{"formula": "titanium mononitride (TiN)", "sg": "Pm-3m", "xc": "SCAN+rVV10", "near-Fermi-level density of states (DOS, window half-width ≈ 0.4 eV) [states/eV per atom]": 0.795, "ΔE relative to the WC-type structure [meV per atom]": 783.0}
{"formula": "Zr4C3N", "sg": "R-3m", "xc": "r2SCAN meta-GGA", "intermediate principal plasma energy normalized to the largest": 1, "planar-surface αs [%]": 56, "T_vis (daylight, 10 nm thick film) [%]": 39, "−ε′/ε″ (800 nm)": 0.00, "reflectance R at λ = 800 nm [%]": 34, "reflectivity difference ΔR between polarisations at λ = 800 nm [points]": 4}
{"formula": "Cd2Pb2S3Te", "sg": "Cm", "case": "uniaxial [010] strain of +1.6%", "xc": "r2SCAN meta-GGA", "remark": "doubtful: this method may have relaxed the cell to another structure than the given one", "lowest optical phonon frequency at Γ (imaginary shown as negative) [cm⁻¹]": 33.03}
{"formula": "C3H5AuFN", "sg": "P21/m", "xc": "r2SCAN+D4+SOC", "remark": "doubtful", "me* [m_e]": 1.78}
{"formula": "BaSnMoO6", "sg": "C2/m", "xc": "r2SCAN meta-GGA", "E_form [eV per atom]": -2.23}
{"formula": "Ir2NiSc3", "sg": "P-3m1", "xc": "r2SCAN meta-GGA", "Bader partial charge averaged over Sc sites [e]": 1.59, "Bader partial charge averaged over Ni sites [e]": -0.86, "Bader partial charge averaged over Ir sites [e]": -1.95}
{"formula": "CaHAt", "sg": "P4/nmm", "xc": "r2SCAN+rVV10", "m* of holes parallel to the (001) plane [m_e]": 1.9, "effective mass of holes in the c direction [m_e]": 0.29}
{"formula": "C15 GdFe2", "sg": "Fd-3m", "case": "(111) surface, ending in Fe over Gd and, on the other side, ending in Gd over 3 Fe", "xc": "r2SCAN meta-GGA", "averaged surface energy E_surf [J/m^2]": 1.53, "mean surface stress (fxx + fyy)/2 (tension positive) [N/m]": 2.5}
{"formula": "PbCa2Br6", "case": "neutral calcium vacancy defect in a sheet, calculated in a cell of 27 atoms", "xc": "r2SCAN+rVV10", "E_vac − E_VBM [eV]": 7.30}
{"formula": "SrCa2F7", "sg": "Cm", "xc": "r2SCAN meta-GGA", "average Bader volume per Sr atom [Å³]": 15.4, "average Bader volume per Ca atom [Å³]": 11.6, "average Bader volume per F atom [Å³]": 13.5}
{"formula": "Mg2RhIn", "sg": "Cmcm", "case": "+1.2% shear strain between [001] and [010]", "xc": "DFT (PBEsol)", "near-Fermi-level density of states (DOS, window half-width ≈ 0.2 eV) [states/eV per atom]": 0.431, "strain-induced change in total energy [meV per atom]": 0.348, "stress in shear [GPa]": 0.512}
{"formula": "Ni4HfB4", "sg": "P42/nmc", "xc": "r2SCAN meta-GGA", "E_form [eV per atom]": -0.43}
{"formula": "NbSnSrNaO6", "sg": "F-43m", "xc": "HSE06 hybrid DFT", "E_form [eV per atom]": -2.47}
{"formula": "ZrCs2I2Br4", "sg": "I4/mmm", "xc": "r2SCAN+rVV10", "m* of holes parallel to the (001) plane [m_e]": 1.9, "effective mass of holes in the c direction [m_e]": 0.78}
{"formula": "InNi2", "sg": "P-3m1", "xc": "DFT (PBEsol)", "E_form [eV per atom]": -0.08}
{"formula": "Bi2CaO4", "sg": "R-3m", "case": "freestanding sheet, 2-layer stack", "xc": "DFT-LDA", "cleavage energy Ecl [J/m^2]": 0.29}
{"formula": "Bi3AgSe6", "sg": "P-1", "xc": "HSE06 hybrid DFT", "calculated electronic band gap [eV]": 0.00}
{"formula": "Ir4In2Sc2Sr7Ba5O24", "sg": "P2", "case": "spin-unpolarized", "xc": "r2SCAN meta-GGA", "average volume per atom [Å3/atom]": 14.6}
{"formula": "GaPd2La", "sg": "R-3m", "xc": "RPA@r2SCAN", "E_form [eV per atom]": -0.83}
{"formula": "ErNaS2", "sg": "R-3m", "case": "p-type conduction", "xc": "r2SCAN with spin–orbit coupling", "Seebeck coefficient (1e+18 cm⁻³ doping, 900 K) [uV/K]": 751, "Seebeck coefficient (1e+19 cm⁻³ doping, 900 K) [uV/K]": 553, "Seebeck coefficient (1e+20 cm⁻³ doping, 900 K) [uV/K]": 359, "Seebeck coefficient (1e+21 cm⁻³ doping, 900 K) [uV/K]": 182}
{"formula": "Au2Ba5O8", "sg": "I4/mmm", "case": "p-type conduction", "xc": "HSE06 with spin–orbit coupling", "maximum S²σ/τ at 300 K [×10¹⁰ W/(m K² s)]": 8.9, "maximum S²σ/τ at 600 K [×10¹⁰ W/(m K² s)]": 21, "maximum S²σ/τ at 900 K [×10¹⁰ W/(m K² s)]": 27}
{"formula": "Nd2Ti2O5S2", "sg": "I4/mmm", "case": "N on O's site, site 8g at 0 0.5 0.1, in the growth that favours it most", "xc": "r2SCAN with HSE06 band edges", "ΔEf(q = +1) with the Fermi energy at the VBM [eV]": 2.81, "ΔEf(q = 0) with the Fermi energy at the VBM [eV]": 2.34, "ΔEf(q = -1) with the Fermi energy at the VBM [eV]": 2.34}
{"formula": "AlSO5H", "sg": "C2/c", "xc": "r2SCAN shifted to the HSE06 gap", "refractive index n (λ → ∞)": 1.61, "high-frequency dielectric constant": 2.60, "real part of the complex refractive index at 589 nm": 1.62, "long-wavelength birefringence": 0.031, "birefringence value (Δn) at λ = 589 nm": 0.031, "constringence": 96}
{"formula": "VMnP2O7", "sg": "C2", "case": "T = 300 K", "xc": "r2SCAN+U", "lattice thermal conductivity [W/mK]": 2.7, "phonon thermal conductivity of the isotopically pure crystal [W/mK]": 2.7, "lattice thermal conductivity at a crystallite size of 100 nm [W/mK]": 2.3, "phonon thermal diffusivity Dph [mm²/s]": 1.1, "volumetric heat capacity at constant volume [MJ/(m³ K)]": 2.41}
{"formula": "MoSc2O6", "sg": "P42/mnm", "xc": "HSE06 hybrid DFT", "calculated Eg^dir [eV]": 3.10, "calculated electronic band gap Eg with SOC included [eV]": 3.08}
{"formula": "Y3Cu2", "sg": "Cmmm", "xc": "r2SCAN meta-GGA", "bulk modulus K [GPa]": 59}
{"formula": "Sc2Pt2In3Ga", "sg": "Cm", "xc": "r2SCAN meta-GGA", "reflectivity at 450 nm [%]": 51, "reflectivity at 550 nm [%]": 51, "reflectivity at 633 nm [%]": 54, "reflectivity at 650 nm [%]": 55}
{"formula": "BaCu2As2", "sg": "P4/nmm", "xc": "AM05", "near-Fermi-level density of states (DOS, window half-width ≈ 0.2 eV) [states/eV per atom]": 0.380}
{"formula": "potassium pentavanadate (K3V5O14)", "sg": "P31m", "xc": "HSE06 hybrid DFT", "calculated Eg^dir [eV]": 3.61, "calculated electronic band gap Eg with SOC included [eV]": 3.52}
{"formula": "LaNiPt2", "sg": "R-3m", "xc": "r2SCAN meta-GGA", "average volume per atom [Å3/atom]": 18.0}
{"formula": "Ga3ZnAg4Ca2", "sg": "P-4m2", "xc": "r2SCAN meta-GGA", "interband ε2 at 0.5 eV": 73, "interband ε2 at 0.75 eV": 40, "interband ε2 at 1 eV": 25, "interband ε2 at 1.25 eV": 17, "interband ε2 at 1.5 eV": 19, "interband ε2 at 2 eV": 7.6}
{"formula": "Nb3WMo2", "sg": "Cm", "case": "(010) surface, 9.6 Å film", "xc": "optB88-vdW", "near-Fermi-level density of states (DOS, window half-width ≈ 0.2 eV) [states/eV per atom]": 1.081}